| compound | space group | case | theory | remark | result |
|---|---|---|---|---|---|
| lanthanum yttrium sulfide | Pnma, #62 | - | r2SCAN+rVV10 | - | shear modulus 30.1 GPa; Young's modulus 79.3 GPa; Poisson ratio 0.32; density 4.29 g/cm³; hydrostatic bulk modulus 69.3 GPa; universal anisotropy index 0.51 |
| C10H15N3OS | P-1, #2 | - | HSE | - | calculated band gap 4.1 eV |
| Al2Li3Mg | I4_1/amd, #141 | - | r2SCAN+rVV10 | - | energy of formation -0.1 eV per atom |
| Au4RuSc5 | P4/mmm, #123 | - | r²SCAN | - | resistivity times mean free path along worst axis 11.5 ×10⁻¹⁶ Ω m² |
| Ba4O12Sn3Sr | Im-3m, #229 | - | r²SCAN | - | unscreened plasma energy of free electrons 1.31 eV; lowest plasmon 1.07 eV; width of clear window above plasmon 0.00 eV; sunlight absorbed by an opaque piece 86 %; daylight through a 10 nm film 96 %; mean interband ε2 from 800 to 2500 nm 2.2 |
| Nb4Si3Ta | I4/mcm, #140 | - | r²SCAN | - | resistivity times mean free path along worst axis 29.4 ×10⁻¹⁶ Ω m² |
| B5CaF3O7 | Cmc2_1, #36 | - | r²SCAN | - | electron Frohlich coupling 2.70; electron polaron binding 222 meV; electron polaron mass 1.1 m_e; hole Frohlich coupling 6.49; mean longitudinal polar phonon 79 meV |
| orthorhombic SZO | Pnma, #62 | nitrogen at the oxygen position (N_O), site 8d at 0.21 0.54 0.71, in the growth that favours it most | r2SCAN with HSE06 band edges | further charges may be stable | formation energy with Fermi level at valence band top (charge +3) -3.10 eV; formation energy with Fermi level at valence band top (charge +2) -1.72 eV; formation energy with Fermi level at valence band top (charge 0) 1.99 eV; formation energy with Fermi level at valence band top (charge -1) 4.14 eV |
| Ge2RuSc6 | P-62m, #189 | - | r²SCAN | - | mean interband ε2 from 800 to 2500 nm 35 |
| Rh2Se4Zn | Fd-3m, #227 | zinc antisite on the rhodium site (Zn_Rh), in the growth that favours it most | r2SCAN with HSE06 band edges | further charges may be stable | formation energy with Fermi level at valence band top (charge 0) 1.09 eV; formation energy with Fermi level at valence band top (charge -1) 1.61 eV |
| Al6Ni6Ti | Immm, #71 | - | r²SCAN | - | volume 13 Å³ per atom |
| BZBP | Pmn2_1, #31 | - | HSE | - | calculated least direct gap 6.82 eV; calculated band gap with spin-orbit coupling 6.79 eV |
| tetragonal YC2 | I4/mmm | - | r²SCAN | - | states at the Fermi level 0.25 per eV per atom |
| CsBeSiH5 | P21/c | - | r²SCAN | - | density 2.00 g/cm³; energy above competing phases 16 meV/atom; cohesive energy 2.80 eV/atom |
| MoTi2Zn | Fm-3m, #225 | - | r²SCAN | - | bulk modulus 155 GPa |
| MoSeTe | P-3m1, #164 | - | r2SCAN+rVV10 | - | field gradient Vzz (Mo) -6.57 ×10²¹ V/m²; field gradient's asymmetry (Mo) 0.00; quadrupole coupling size (Mo) 3.50 MHz; highest NQR line (Mo) 1.05 MHz; field gradient Vzz (Te) -20.6 ×10²¹ V/m²; field gradient's asymmetry (Te) 0.00 |
| AgAlSe2(101)/KMgF3(110) | - | - | r2SCAN+rVV10 | - | work of separation 0.79 J/m²; shortest distance across 1.78 Å; interface dipole 1.15 eV |
| AuCuI4RbTl | C2, #5 | -1% uniaxial strain along [100] | HSE12s | - | volume 42 Å³ per atom |
| PbI2/MoO3 heterobilayer | - | - | r2SCAN+rVV10 | unreliable, as it has next to no gap | binding energy 6.94 meV/Å² |
| BaNiO6Pu | P2_1/c, #14 | - | r2SCAN+U | - | energy above hull 108 meV/atom; density 6.42 g/cm³; formation energy with spin-orbit coupling -2.326 eV/atom |
| AgAu2Sn4 | C2/m, #12 | - | r²SCAN | - | states at the Fermi level 0.35 per eV per atom |
| CoSb3Zr5 | P6_3/mcm, #193 | tantalum at the zirconium position (Ta_Zr) (17-fold site), 1 in 20 | r²SCAN | - | density of states within about 0.4 eV of the Fermi level 0.626 states/eV per atom |
| LuO4Sb | Cmmm, #65 | - | r²SCAN | - | shear modulus (Hill average) 89.28 GPa; Young's modulus (Hill average) 230.8 GPa; Poisson's ratio (Hill average) 0.293; longitudinal speed of sound in a polycrystal 6.268 km/s; transverse speed of sound in a polycrystal 3.393 km/s |
| ZnSnAs2 | P-4m2 | - | r2SCAN+rVV10 | may be too low, without LO-TO splitting | highest phonon frequency 253 cm-1 |
| copper oxysulfate | C2/m, #12 | (10-1) surface, O-terminated, with O and Cu beneath | r²SCAN | - | surface energy 0.3 J/m² |
| Cl4FSb | I-4, #82 | - | HSE | - | calculated least direct gap 2.83 eV; calculated band gap with spin-orbit coupling 2.79 eV; calculated least direct gap with spin-orbit coupling 2.82 eV |
| AgIn4Sc5 | P4/mmm, #123 | - | r²SCAN | - | states at the Fermi level 0.61 per eV per atom |
| CaF2(111)/Ge(111) | - | - | r2SCAN+rVV10 with HSE06 band edges | - | valence offset (film less substrate) -4.77 eV; conduction offset (film less substrate) 4.05 eV |
| Cu4Sc3 | I4/mmm, #139 | - | r²SCAN | - | net moment 0.0 μB per atom |
| As7GeHf4 | Pm, #6 | - | r²SCAN | - | states at the Fermi level per eV per atom of its element (Hf 5d) 0.18; states at the Fermi level per eV per atom of its element (Ge 4s) 0.038; states at the Fermi level per eV per atom of its element (Ge 4p) 0.091; states at the Fermi level per eV per atom of its element (As 4s) 0.018; states at the Fermi level per eV per atom of its element (As 4p) 0.15 |
| CoNi2 | Immm, #71 | - | r2SCAN + SOC | - | spin magnetisation 1.18 T |
| S2Se6Te2Ti5 | P3m1, #156 | +2% biaxial strain in the (0001) plane, other dimensions held | rVV10 | without LO-TO splitting | top optical phonon 324 cm⁻¹ |